SrZn2Si2N in Fmmm / DFT-r2SCAN / cell volume V: 410.5 Å³ / number of formula units Z: 4
Nb$_{5}$Pb in Cmmm / PET-OMAD-S (machine-learned potential) / cell volume V: 220.7 Å³ / number of formula units Z: 2
AgBr$_{6}$K$_{5}$ in C2/m / r2SCAN+rVV10 / unit cell volume (Z = 2): 783.1 Å³
NbNi$_{2}$Ti in Imma / DFT-r2SCAN / volume of the conventional unit cell: 221.4 Å³ / number of atoms in the cell: 16
Si$_{5}$Sn$_{3}$ in P$\bar{4}$3m / PET-OMAD-S (machine-learned potential) / unit cell volume: 199.8 Å³ / number of formula units Z: 1
Be$_{3}$MgSe$_{3}$Te in Pmm2 / DFT (LDA) / conventional cell volume (Z = 1): 157.9 Å³
MnCo5 in P4/mmm / SevenNet-0 (machine-learned potential) / unit cell volume: 63.08 Å³ / number of formula units Z: 1
Ca6MgTl in R-3m / SevenNet-l3i5 (machine-learned potential) / unit cell volume (hexagonal axes): 831.2 Å³ / number of formula units Z: 3